Calculated properties

Formula, Space group, Case, Functional, Remark, ΔHf (EF = E_VBM + Eg/2) [eV]
Be1 Cd1 Te2, "I-42d, No. 122", "lithium substitutional on cadmium (LiCd), in the growth that favours it most", r2SCAN+rVV10 with HSE06 band edges, -, -0.39
Tl3BSe3, P21/m, "B vacancy, in the growth that favours it most", r2SCAN+rVV10 with HSE06 band edges, further charges may be stable, 0.50
Al1 Cd1 S1 Sb1, "R3m, No. 160", "antimony-site vacancy (VSb), in the growth that favours it most", r2SCAN+rVV10 with HSE06 band edges, -, 3.34
ordered In0.5Ga0.5N, "I-42d, No. 122", "gallium-site vacancy (VGa), in equilibrium with the phases into which the crystal would decompose", r2SCAN with HSE06 band edges, -, 5.18